{"compound": "FeNi2", "space_group": "Cmcm", "system": "(001) surface, 8.7 Å film", "method": "r2SCAN+rVV10", "remark": "doubtful: it includes the strain energy of another functional's geometry", "surface energy [J/m²]": 2.84}
{"compound": "K3SbTe3Se", "space_group": "R3m", "system": "(13-41) surface plane", "method": "r2SCAN+rVV10", "surface energy [J/m²]": 0.33}